Simulation summary

We ran DFT-r2SCAN on ScTaB$_4$ (Immm) and found that its C$_{11}$ is 637 GPa, its C$_{12}$ is 57.9 GPa, its C$_{13}$ is 127 GPa, its C$_{22}$ is 652 GPa, its C$_{23}$ is 116 GPa and its C$_{33}$ is 460 GPa.
We ran DFT-r2SCAN on Y$_2$AuGe (Amm2) and found that its C$_{44}$ is 37.5 GPa, its C$_{55}$ is 60.3 GPa and its C$_{66}$ is 70.2 GPa.
We ran DFT-r2SCAN on Sr$_2$MgRh$_4$P$_3$ (P-4m2) and found that its C$_{11}$ is 186 GPa, its C$_{12}$ is 91.9 GPa, its C$_{13}$ is 100 GPa, its C$_{33}$ is 187 GPa, its C$_{44}$ is 61.8 GPa and its C$_{66}$ is 67.4 GPa.
When Zn$_4$Ta$_2$O$_9$ (P-1) is calculated with DFT-r2SCAN, the C$_{44}$ is 52.8 GPa, the C$_{55}$ is 66.2 GPa, the C$_{66}$ is 61.8 GPa, the C$_{14}$ is 13.3 GPa, the C$_{15}$ is 17.0 GPa and the C$_{16}$ is -3.4 GPa.
We ran DFT-r2SCAN on Ca4TiSn3Si4O20 (P-1) and found that its C$_{11}$ is 184 GPa, its C$_{12}$ is 78.9 GPa, its C$_{13}$ is 68.1 GPa, its C$_{22}$ is 225 GPa, its C$_{23}$ is 128 GPa and its C$_{33}$ is 244 GPa.
We ran r²SCAN+U+rVV10 on Fe$_3$(SO$_4$)$_2$(OH)$_5$·2H$_2$O (P1) and found that its C$_{24}$ is -3.7 GPa, its C$_{25}$ is -8.9 GPa, its C$_{26}$ is -21.1 GPa, its C$_{34}$ is 0.1 GPa, its C$_{35}$ is -18.1 GPa and its C$_{36}$ is -7.6 GPa.
When SrZrBi$_2$ (R-3m) is calculated with r²SCAN+rVV10, the C$_{11}$ is 88.2 GPa, the C$_{12}$ is 26.4 GPa, the C$_{13}$ is 40.0 GPa, the C$_{33}$ is 81.7 GPa, the C$_{44}$ is 44.8 GPa and the C$_{14}$ is 20.0 GPa.
When hexagonal MgB$_2$ is calculated with DFT-r2SCAN, the C$_{11}$ is 447 GPa, the C$_{12}$ is 52.7 GPa, the C$_{13}$ is 33.2 GPa, the C$_{33}$ is 282 GPa and the C$_{44}$ is 75.3 GPa.
We ran DFT-r2SCAN on Cu$_2$In$_2$SiS$_6$ (Cc) and found that its C$_{11}$ is 93.1 GPa, its C$_{12}$ is 26.5 GPa, its C$_{13}$ is 30.1 GPa, its C$_{22}$ is 85.3 GPa, its C$_{23}$ is 26.3 GPa and its C$_{33}$ is 89.2 GPa.
We ran r²SCAN+rVV10 on Mg$_3$In$_2$F$_8$ (C2/m) and found that its C$_{44}$ is 19.2 GPa, its C$_{55}$ is 10.3 GPa, its C$_{66}$ is 2.9 GPa, its C$_{15}$ is -0.3 GPa, its C$_{25}$ is -3.4 GPa and its C$_{35}$ is -17.3 GPa.
We ran DFT-r2SCAN on CaTaF$_7$ (P2$_1$/m) and found that its C$_{46}$ is 1.7 GPa.
We ran r²SCAN+U on AgV6O15 (Cm) and found that its C$_{44}$ is 44.2 GPa, its C$_{55}$ is 35.8 GPa, its C$_{66}$ is 43.7 GPa, its C$_{15}$ is 3.2 GPa, its C$_{25}$ is -15.3 GPa and its C$_{35}$ is -17.0 GPa.
When PtGeO$_4$ (C2/m) is calculated with r²SCAN+rVV10, the C$_{11}$ is 75.4 GPa, the C$_{12}$ is 53.6 GPa, the C$_{13}$ is 95.3 GPa, the C$_{22}$ is 386 GPa, the C$_{23}$ is 71.2 GPa and the C$_{33}$ is 280 GPa.
When Ba$_3$Hf$_2$MoO$_9$ (C2/m) is calculated with r²SCAN+U, the C$_{11}$ is 289 GPa, the C$_{12}$ is 97.0 GPa, the C$_{13}$ is 117 GPa, the C$_{22}$ is 318 GPa, the C$_{23}$ is 107 GPa and the C$_{33}$ is 289 GPa.
When La$_2$CuAu (Pmn2$_1$) is calculated with DFT-r2SCAN, the C$_{44}$ is 9.5 GPa, the C$_{55}$ is 20.6 GPa and the C$_{66}$ is 19.9 GPa.
We ran r²SCAN+rVV10 on C$_8$H$_{20}$N$_6$NiS$_2$ (P-1) and found that its C$_{44}$ is 2.7 GPa, its C$_{55}$ is 15.5 GPa, its C$_{66}$ is 7.5 GPa, its C$_{14}$ is -1.7 GPa, its C$_{15}$ is 2.7 GPa and its C$_{16}$ is -0.8 GPa.
When Ba$_2$Ti$_{13}$O$_{22}$ (P2$_1$) is calculated with r²SCAN+U, the C$_{44}$ is 86.7 GPa, the C$_{55}$ is 81.5 GPa, the C$_{66}$ is 85.4 GPa, the C$_{15}$ is -2.1 GPa, the C$_{25}$ is 0.0 GPa and the C$_{35}$ is -7.4 GPa.
When La$_4$AgIn (P2$_1$/m) is calculated with DFT-r2SCAN, the C$_{46}$ is 0.5 GPa.
We ran DFT-r2SCAN on Sr$_5$CaZn$_6$ (Cmmm) and found that its C$_{11}$ is 57.2 GPa, its C$_{12}$ is 12.5 GPa, its C$_{13}$ is 19.2 GPa, its C$_{22}$ is 56.5 GPa, its C$_{23}$ is 19.4 GPa and its C$_{33}$ is 50.5 GPa.
We ran r²SCAN+rVV10 on Li$_2$S$_2$O$_6$·2H$_2$O (Pnma) and found that its C$_{44}$ is 25.7 GPa, its C$_{55}$ is 24.4 GPa and its C$_{66}$ is 17.9 GPa.
We ran DFT-r2SCAN on CoIrSn$_4$ (P4/mmm) and found that its C$_{11}$ is 169 GPa, its C$_{12}$ is 91.0 GPa, its C$_{13}$ is 87.7 GPa, its C$_{33}$ is 186 GPa, its C$_{44}$ is 36.2 GPa and its C$_{66}$ is 48.6 GPa.
We ran r²SCAN+U on Co$_2$As$_2$O$_5$ (P-1) and found that its C$_{11}$ is 130 GPa, its C$_{12}$ is 34.2 GPa, its C$_{13}$ is 38.8 GPa, its C$_{22}$ is 73.9 GPa, its C$_{23}$ is 22.1 GPa and its C$_{33}$ is 81.8 GPa.
We ran DFT-r2SCAN on ScPd$_2$In$_3$ (Pmc2$_1$) and found that its C$_{11}$ is 109 GPa, its C$_{12}$ is 80.5 GPa, its C$_{13}$ is 93.9 GPa, its C$_{22}$ is 134 GPa, its C$_{23}$ is 80.8 GPa and its C$_{33}$ is 133 GPa.
When Ag$_5$Ge$_2$O$_6$ (P-31m) is calculated with DFT-r2SCAN, the C$_{11}$ is 263 GPa, the C$_{12}$ is 114 GPa, the C$_{13}$ is 93.0 GPa, the C$_{33}$ is 285 GPa, the C$_{44}$ is 23.2 GPa and the C$_{15}$ is 6.7 GPa.